Calculated properties

Compound, Symmetry, Theory, Remark, Result
HgGaF4, P2/m, r2SCAN meta-GGA, -, conventional cell volume (12 atoms) 194.5 Å³; volume per atom 16.21 Å³
ilmenite LiNbO3, -, MACE-MPA-0 (machine-learned potential), -, volume of the unit cell (hexagonal axes) 352.5 Å³; number of formula units Z 6
SrNiBr6, "R-3m, #166", HSE06 hybrid DFT, doubtful: it relaxed to a cell whose proportions differ from the given one's by over 8%, unit cell volume (hexagonal axes) 833.9 Å³; number of atoms in the cell 24; volume per atom 34.75 Å³
K2NiVCl6, "P2_1/c, #14", r2SCAN meta-GGA, -, conventional cell volume (20 atoms) 455.2 Å³